At the r2SCAN+D4 level, Ag1 Sc1 Se2 in R3m shows a volume of the unit cell (hexagonal axes) of 281.9 Å³ and a number of atoms in the cell of 12.